Within optB86b-vdW, tetragonal Ta2Ga in I4/mmm, no. 139 is found to have a unit cell volume of 101.9 Å³ and a number of formula units Z of 2.
Within r2SCAN, Ta3Mo in Immm is found to have a unit cell volume (Z = 2) of 138.9 Å³.
Within AM05, half-Heusler VRuSb is found to have a unit cell volume of 212.4 Å³ and a number of atoms in the cell of 12.
Within HSE06, triclinic lanthanum heptatantalate (LaTa7O19) in P1, no. 1 is found to have a cell volume (Z = 1) of 363.7 Å³ and a volume per atom of 13.47 Å³.
Within r2SCAN+U+rVV10, monoclinic Tl3WBr6 in P21/c, no. 14 is found to have a volume of the unit cell (Z = 2) of 647.6 Å³.
tetragonal Th3Si2 in P4/mbm, no. 127 was studied in r2SCAN, where its volume of the conventional unit cell equals 257.2 Å³ and its number of formula units Z equals 2.
Within HSE06, Fe3Co4Ga2 in P-3m1 is found to have a volume of the unit cell (Z = 1) of 109.6 Å³.
Within PET-OMAD-S (machine-learned potential), tetragonal ScTiCu4ZnAl in P4/mmm, no. 123 is found to have a unit-cell volume (8 atoms) of 109.0 Å³.
tetragonal Fe2CoNi in P4/mmm, no. 123 was studied in EAM (force field) (remark: doubtful: it relaxed to a cell whose proportions differ from the given one's by over 8%), where its unit cell volume equals 45.81 Å³ and its number of atoms in the cell equals 4.
Ta2CoNi in Pmmm was studied in PBEsol, where its volume of the conventional unit cell equals 54.97 Å³, its number of atoms in the cell equals 4 and its volume per atom equals 13.74 Å³.
Within r2SCAN+rVV10, monoclinic TlGa2F7 in C2/m, no. 12 is found to have a volume of the conventional unit cell of 559.6 Å³ and a number of atoms in the cell of 40.
Within r2SCAN, tetragonal Ba2AuIn7 in P4mm, no. 99 is found to have a volume of the conventional unit cell (Z = 1) of 290.1 Å³.